compound  space group  case  functional  E_vac − EF [eV]
ThSi2  P6/mmm  (10-10) surface  r2SCAN  4.39
Mo₃Al₈  C2/m  (113) surface plane, Mo-terminated, with MoAl₈ beneath  r2SCAN  4.42
HfTiCu₂Si₄  P4mm  (001) surface plane, terminated by 2 Cu, with Si and Ti beneath  r2SCAN  4.64
Fe₂Ni  Cmcm  (001) surface plane, Fe₂Ni-terminated, with Fe₂Ni beneath  r2SCAN  4.55